Formula	Space group	Theory	Result
orthorhombic Cs₂PdPo₂	Immm, No. 71	r2SCAN+rVV10	unit cell volume (10 atoms) 402.3 Å³
Ge4STe3	C2/m	PET-OMat-S (machine-learned potential)	unit cell volume (16 atoms) 404.5 Å³